DFT results

Calculations on substitutional Sm on the Ca site (SmCa) in Ca₁₁Al₁₄O₃₂ (#5) (site 4c at 0.13 0.36 0.39, in the growth that favours it most) with r2SCAN with HSE06 band edges yield a defect formation energy at the valence band maximum (q = +1) of -3.69 eV and a defect formation energy at the valence band maximum (q = 0) of 1.21 eV.
With r2SCAN with HSE06 band edges, we obtain for a Sc interstitial (Scᵢ) in Sc₁₁Nb₃O₂₄ (#1) (in the growth that favours it most) a defect formation energy at the valence band maximum (q = +3) of -6.92 eV and a defect formation energy at the valence band maximum (q = +2) of -3.54 eV.
With r2SCAN with HSE06 band edges, we obtain for substitutional As on the O site (AsO) in ordered Hf₀.₅Zr₀.₅O₂ (#4) (site 2a at 0.43 0.14 0.37, in the growth that favours it most) (remark: further charges may be stable) a defect formation energy at the valence band maximum (q = +3) of -3.04 eV, a defect formation energy at the valence band maximum (q = +2) of -0.48 eV, a defect formation energy at the valence band maximum (q = +1) of 1.97 eV, a defect formation energy at the valence band maximum (q = 0) of 5.09 eV and a defect formation energy at the valence band maximum (q = -1) of 8.37 eV.
With r2SCAN+rVV10 with HSE06 band edges, we obtain for substitutional Hf on the Mo site (HfMo) in 2H-molybdenum disulphide (in the growth that favours it most) a defect formation energy at the valence band maximum (q = +1) of 2.50 eV, a defect formation energy at the valence band maximum (q = 0) of 1.67 eV, a defect formation energy at the valence band maximum (q = -1) of 2.02 eV and a defect formation energy at the valence band maximum (q = -2) of 2.80 eV.
With r2SCAN with HSE06 band edges, we obtain for a missing Hg atom (VHg) in Cu₂HgGeSeS₃ (#8) (in the growth that favours it most) a defect formation energy at the valence band maximum (q = 0) of 1.81 eV, a defect formation energy at the valence band maximum (q = -1) of 1.95 eV and a defect formation energy at the valence band maximum (q = -2) of 2.12 eV.
Calculations on substitutional Ni on the Sn site (NiSn) in cassiterite (tin dioxide) (in the growth that favours it most) with r2SCAN with HSE06 band edges yield a defect formation energy at the valence band maximum (q = 0) of 2.14 eV, a defect formation energy at the valence band maximum (q = -1) of 4.13 eV and a defect formation energy at the valence band maximum (q = -2) of 6.67 eV.
With r2SCAN+rVV10 with HSE06 band edges, we obtain for substitutional Al on the Mg site (AlMg) in Mg₂CdTe₃ (#9) (site 4a at 0 0.08 0, in the growth that favours it most) a defect formation energy at the valence band maximum (q = +1) of -1.29 eV and a defect formation energy at the valence band maximum (q = -1) of 3.84 eV.
With r2SCAN with HSE06 band edges, we obtain for substitutional F on the S site (FS) in IrPS (#198) (in the growth that favours it most) a defect formation energy at the valence band maximum (q = +1) of 0.56 eV, a defect formation energy at the valence band maximum (q = 0) of 2.53 eV, a defect formation energy at the valence band maximum (q = -1) of 4.80 eV, a defect formation energy at the valence band maximum (q = -2) of 7.73 eV and a defect formation energy at the valence band maximum (q = -3) of 11.02 eV.
With r2SCAN with HSE06 band edges, we obtain for antisite K on the Cu sublattice (KCu) in KBi₂CuS₄ (#36) (in the growth that favours it most) a defect formation energy at the valence band maximum (q = +2) of 2.16 eV, a defect formation energy at the valence band maximum (q = +1) of 1.96 eV, a defect formation energy at the valence band maximum (q = 0) of 2.22 eV, a defect formation energy at the valence band maximum (q = -1) of 3.95 eV and a defect formation energy at the valence band maximum (q = -2) of 5.26 eV.
Calculations on substitutional N on the S site (NS) in germanium disulfide (#122) (in the growth that favours it most) with r2SCAN with HSE06 band edges yield a defect formation energy at the valence band maximum (q = +3) of 1.86 eV, a defect formation energy at the valence band maximum (q = +2) of 2.62 eV, a defect formation energy at the valence band maximum (q = 0) of 3.06 eV and a defect formation energy at the valence band maximum (q = -1) of 4.28 eV.
With r2SCAN with HSE06 band edges, we obtain for Sb on Ge's site in BaGeOF4 (Pbcm) (in the growth that favours it most) a defect formation energy at the valence band maximum (q = +1) of -2.76 eV and a defect formation energy at the valence band maximum (q = -1) of 5.19 eV.
Calculations on interstitial Mg in rock-salt MgS (Fm-3m) (in the growth that favours it most) with r2SCAN with HSE06 band edges (remark: further charges may be stable) yield a defect formation energy at the valence band maximum (q = +2) of -1.75 eV.
With r2SCAN with HSE06 band edges, we obtain for F on O's site in Ca2HfO4 (Pbam) (site 4h at 0.14 0.81 0.5, in the growth that favours it most) (remark: further charges may be stable) a defect formation energy at the valence band maximum (q = +1) of -3.79 eV.
With r2SCAN with HSE06 band edges, we obtain for an In interstitial (Inᵢ) in In₆TeO₁₂ (#148) (in the growth that favours it most) (remark: further charges may be stable) a defect formation energy at the valence band maximum (q = +3) of -3.14 eV, a defect formation energy at the valence band maximum (q = +1) of 2.42 eV and a defect formation energy at the valence band maximum (q = 0) of 5.28 eV.
With r2SCAN+rVV10 with HSE06 band edges, we obtain for substitutional Mo on the As site (MoAs) in KLi₂AsSe₄ (#121) (in the growth that favours it most) (remark: further charges may be stable) a defect formation energy at the valence band maximum (q = +1) of 0.24 eV, a defect formation energy at the valence band maximum (q = 0) of 1.27 eV and a defect formation energy at the valence band maximum (q = -1) of 3.27 eV.
Calculations on a missing W atom (VW) in YWN₃ (#15) (in the growth that favours it most) with r2SCAN with HSE06 band edges (remark: further charges may be stable) yield a defect formation energy at the valence band maximum (q = +4) of 2.29 eV, a defect formation energy at the valence band maximum (q = +3) of 2.12 eV, a defect formation energy at the valence band maximum (q = +2) of 2.66 eV, a defect formation energy at the valence band maximum (q = +1) of 4.35 eV, a defect formation energy at the valence band maximum (q = 0) of 5.75 eV and a defect formation energy at the valence band maximum (q = -1) of 8.29 eV.
Calculations on Ca on In's site in Ca3In2Si3O12 (Ia-3d) (in the growth that favours it most) with r2SCAN with HSE06 band edges yield a defect formation energy at the valence band maximum (q = +1) of 1.43 eV, a defect formation energy at the valence band maximum (q = 0) of 1.79 eV and a defect formation energy at the valence band maximum (q = -1) of 3.26 eV.
Calculations on a missing N atom (VN) in Ba₃Ir(CN)₃ (#176) (in the growth that favours it most) with r2SCAN with HSE06 band edges yield a defect formation energy at the valence band maximum (q = -1) of 2.29 eV.
With r2SCAN with HSE06 band edges, we obtain for Mg on Al's site in Cu2InAlS4 (I-4) (in the growth that favours it most) a defect formation energy at the valence band maximum (q = 0) of 1.09 eV and a defect formation energy at the valence band maximum (q = -1) of 1.25 eV.
Calculations on substitutional N on the O site (NO) in ordered CaZr₀.₅Ti₀.₅SiO₅ (#2) (site 2i at 0.39 0.24 0.57, in the growth that favours it most) with r2SCAN with HSE06 band edges yield a defect formation energy at the valence band maximum (q = +3) of -2.12 eV, a defect formation energy at the valence band maximum (q = +2) of -1.69 eV, a defect formation energy at the valence band maximum (q = 0) of 2.54 eV and a defect formation energy at the valence band maximum (q = -1) of 4.59 eV.
Calculations on a missing Se atom (VSe) in 2H epsilon-gallium selenide (site 2g at 0 0 0.35, in the growth that favours it most) with r2SCAN+rVV10 with HSE06 band edges yield a defect formation energy at the valence band maximum (q = +2) of 2.46 eV, a defect formation energy at the valence band maximum (q = +1) of 2.12 eV, a defect formation energy at the valence band maximum (q = 0) of 1.71 eV, a defect formation energy at the valence band maximum (q = -1) of 2.78 eV and a defect formation energy at the valence band maximum (q = -2) of 4.24 eV.
Calculations on interstitial Si in 6H-SiC (P63mc) (in the growth that favours it most) with r2SCAN with HSE06 band edges (remark: further charges may be stable) yield a defect formation energy at the valence band maximum (q = +4) of 2.38 eV, a defect formation energy at the valence band maximum (q = +3) of 4.01 eV, a defect formation energy at the valence band maximum (q = +2) of 4.88 eV, a defect formation energy at the valence band maximum (q = +1) of 7.37 eV and a defect formation energy at the valence band maximum (q = 0) of 9.87 eV.
With r2SCAN with HSE06 band edges, we obtain for substitutional N on the O site (N(O)) in wakefieldite (yttrium orthovanadate) (in the growth that favours it most) (remark: further charges may be stable) a defect formation energy at the valence band maximum (q = +3) of -1.22 eV, a defect formation energy at the valence band maximum (q = +2) of -0.52 eV, a defect formation energy at the valence band maximum (q = +1) of 1.29 eV, a defect formation energy at the valence band maximum (q = 0) of 2.92 eV and a defect formation energy at the valence band maximum (q = -1) of 5.19 eV.
Calculations on an Au interstitial (Auᵢ) in AgAuO₂ (#14) (in equilibrium with the phases into which the crystal would decompose) with r2SCAN with HSE06 band edges (remark: further charges may be stable) yield a defect formation energy at the valence band maximum (q = +2) of 0.92 eV, a defect formation energy at the valence band maximum (q = +1) of 0.47 eV and a defect formation energy at the valence band maximum (q = 0) of 2.20 eV.
With r2SCAN with HSE06 band edges, we obtain for substitutional Sb on the Ge site (SbGe) in stannite copper zinc germanium sulfide (#121) (in the growth that favours it most) a defect formation energy at the valence band maximum (q = +1) of 0.75 eV, a defect formation energy at the valence band maximum (q = 0) of 1.50 eV and a defect formation energy at the valence band maximum (q = -1) of 2.78 eV.
With r2SCAN with HSE06 band edges, we obtain for Zn vacancy in NaZnPO4 (P21/c) (in the growth that favours it most) a defect formation energy at the valence band maximum (q = +2) of 3.66 eV, a defect formation energy at the valence band maximum (q = -1) of 4.98 eV and a defect formation energy at the valence band maximum (q = -2) of 7.62 eV.
With r2SCAN with HSE06 band edges, we obtain for an Al interstitial (Alᵢ) in kyanite-type Al₂GeO₅ (in the growth that favours it most) (remark: further charges may be stable) a defect formation energy at the valence band maximum (q = +3) of -5.20 eV, a defect formation energy at the valence band maximum (q = +2) of -2.52 eV, a defect formation energy at the valence band maximum (q = +1) of 1.21 eV and a defect formation energy at the valence band maximum (q = 0) of 7.17 eV.
Calculations on substitutional Al on the Zn site (AlZn) in ordered Cd₀.₅Zn₀.₅Se (#115) (in the growth that favours it most) with r2SCAN+rVV10 with HSE06 band edges yield a defect formation energy at the valence band maximum (q = +1) of -1.35 eV and a defect formation energy at the valence band maximum (q = 0) of 0.47 eV.
With r2SCAN with HSE06 band edges, we obtain for a substitutional Pt dopant (PtSi) in silicon (in the growth that favours it most) a defect formation energy at the valence band maximum (q = +2) of 1.22 eV, a defect formation energy at the valence band maximum (q = +1) of 1.20 eV, a defect formation energy at the valence band maximum (q = 0) of 1.55 eV, a defect formation energy at the valence band maximum (q = -1) of 2.59 eV and a defect formation energy at the valence band maximum (q = -2) of 4.01 eV.
Calculations on antisite O on the F sublattice (OF) in ZnTaO₃F (#2) (in the growth that favours it most) with r2SCAN with HSE06 band edges (remark: further charges may be stable) yield a defect formation energy at the valence band maximum (q = 0) of 1.81 eV and a defect formation energy at the valence band maximum (q = -1) of 3.44 eV.
With r2SCAN+rVV10 with HSE06 band edges, we obtain for a Ba interstitial (Baᵢ) in CaAl2Si2-type BaMg₂As₂ (in the growth that favours it most) (remark: further charges may be stable) a defect formation energy at the valence band maximum (q = +2) of 0.31 eV, a defect formation energy at the valence band maximum (q = +1) of 1.88 eV and a defect formation energy at the valence band maximum (q = 0) of 3.52 eV.
With r2SCAN+rVV10 with HSE06 band edges, we obtain for N on Se's site in La10Se19 (P42/n) (site 8g at 0.07 0.61 0.75, in the growth that favours it most) (remark: further charges may be stable) a defect formation energy at the valence band maximum (q = +1) of 3.38 eV and a defect formation energy at the valence band maximum (q = -1) of 3.49 eV.